Computed values

According to r²SCAN, ordered Sn0.375Ge0.25Si0.375 [P3m1, #156] has a volume of the unit cell (8 atoms) of 207.5 Å³.